Li4CaZnFe4O10 [P1, no. 1], transition: Curie
functional: r2SCAN fit to orders
Curie-Weiss temperature by the fit to orders: -1141 K
magnon bandwidth by the fit to orders: 153 meV